{"compound": "LiTlS2", "space_group": "I-42d", "method": "DFT-r2SCAN", "volume [Å³/atom]": 23.8}